Computed values

## ThRhAs (space group P63mc)
r2SCAN results
electronic density of states N(EF) with SO coupling: 0.17 per eV per atom

## BaAg2Sn (space group R-3m)
r2SCAN results
electronic density of states N(EF) with SO coupling: 0.29 per eV per atom

## PdPtSn (space group P63/mmc)
r2SCAN results
electronic density of states N(EF) with SO coupling: 0.43 per eV per atom

## Ba6Pt2AgAu (space group R3)
r2SCAN results
electronic density of states N(EF) with SO coupling: 0.45 per eV per atom